Compound	Symmetry	Method	Electrons' distance to the next band at their edge [eV]	Holes' least distance to the next band, among the states near their edge [eV]	Hole mass in the lightest direction [mₑ]	Hole mass in the heaviest direction [mₑ]	Distance from the holes' edge to the other spin's [eV]	Holes' distance to the next band at their edge [eV]
monoclinic LiAgGaAlO4	#7	r2SCAN+rVV10	4.04	0.03	0.81	8.20	0.00	0.12
CuZn2InSe4	I-42m	r2SCAN+rVV10	1.75	0.00	0.74	0.90	0.00	0.00